{"formula": "WC", "sg": "I41md, No. 109", "xc": "r2SCAN", "cell volume (8 atoms) [Å³]": 83.28}